Within r2SCAN+U, trigonal V2NiLi6O6F3 (P-31m) is found to have a magnetic moment per formula unit of 1.00 μB.
Within PBEsol, IrCo3Ru2 (P-3m1) (remark: another spin order may be lower) is found to have a magnetic moment per formula unit of 4.61 μB.
monoclinic Ni2Y4Si3Ge (Cm) was studied in rVV10 (remark: another spin order may be lower), where its magnetic moment per formula unit equals 0.96 μB.
Within vdW-DF-cx, Co3Ni (P63/mmc) is found to have a magnetic moment per formula unit of 5.39 μB.
Within r2SCAN+rVV10, CuTeSeCl (P21/c) is found to have a magnetic moment per formula unit of 0.00 μB.
tetragonal OsZrPa (I4mm) was studied in r2SCAN, where its magnetic moment per formula unit equals 0.00 μB.
orthorhombic VSiCSn (Pmm2) was studied in LDA (remark: another spin order may be lower), where its magnetic moment per formula unit equals 2.57 μB.
TiNiCuAl (P4mm) was studied in WC, where its magnetic moment per formula unit equals 0.40 μB.
rhombohedral Al16Cd25Ca7As16S32 (R3m) was studied in r2SCAN+rVV10, where its magnetic moment per formula unit equals 0.00 μB.
Within r2SCAN, Ca2Ru3Rh3B4 (P6/mmm) (remark: the magnetic order is undecided) is found to have a magnetic moment per formula unit of 1.20 μB.
Within r2SCAN+rVV10, monoclinic InMg2AgS4 (Cm) is found to have a magnetic moment per formula unit of 0.00 μB.
orthorhombic SiC (silicon carbide) (Pbam) was studied in HSE06, where its magnetic moment per formula unit equals 0.00 μB.
cubic CdY4Te3 (Pm-3m) was studied in r2SCAN+rVV10, where its magnetic moment per formula unit equals 0.00 μB.
trigonal Cr3TeBr7 (P3m1) was studied in r2SCAN (remark: the magnetic order is undecided), where its magnetic moment per formula unit equals 9.00 μB.
tetragonal TiNaKF6 (P4/nmm) was studied in r2SCAN, where its magnetic moment per formula unit equals 0.00 μB.
tetragonal Fe2Ca3O5I2 (I4/mmm) was studied in r2SCAN (remark: other calculations of this phase find no net moment), where its magnetic moment per formula unit equals 9.44 μB.
monoclinic VTiO4 (Cm) was studied in revTPSS, where its magnetic moment per formula unit equals 1.00 μB.
cubic CuHS (P213) was studied in r2SCAN, where its magnetic moment per formula unit equals 0.00 μB.
Within PBEsol, Fe9S8 (Fm-3m) (remark: doubtful; other calculations of this phase find no net moment) is found to have a magnetic moment per formula unit of 8.12 μB.
monoclinic Zr3GaN5 (P21/c) was studied in r2SCAN, where its magnetic moment per formula unit equals 0.00 μB.
Within r2SCAN, tetragonal Sn2Ni21B20 (I4/mmm) is found to have a magnetic moment per formula unit of 0.00 μB.
Within PBEsol, tetragonal NbMnN (P4/nmm) is found to have a magnetic moment per formula unit of 0.00 μB.
Within r2SCAN, monoclinic Co2SeS3 (P21) is found to have a magnetic moment per formula unit of 2.00 μB.
Within WC, CaCu5-type Co5Gd is found to have a magnetic moment per formula unit of 14.03 μB.
monoclinic OsSbSe (P21/c) was studied in r2SCAN+rVV10, where its magnetic moment per formula unit equals 0.00 μB.
hexagonal TaInO2 (P63/mmc) was studied in r2SCAN, where its magnetic moment per formula unit equals 0.00 μB.
BaFeS2O8 (P-3m1) was studied in MS-PBEl (remark: another spin order may be lower), where its magnetic moment per formula unit equals 4.00 μB.
Within LDA+SOC, tetragonal FeV (P4/nmm) (remark: other calculations of this phase find no net moment) is found to have a magnetic moment per formula unit of 1.42 μB.
orthorhombic BiBr2Cl (Imma) was studied in PBE, where its magnetic moment per formula unit equals 0.00 μB.
Within r2SCAN, rhombohedral AlCo2Fe2 (R-3m) is found to have a magnetic moment per formula unit of 8.51 μB.
Within r2SCAN+rVV10, PdFe (R-3m) is found to have a magnetic moment per formula unit of 3.33 μB.
rhombohedral In17GdGeSe8S9 (R3m) was studied in r2SCAN+rVV10 (remark: the magnetic order is undecided), where its magnetic moment per formula unit equals 7.00 μB.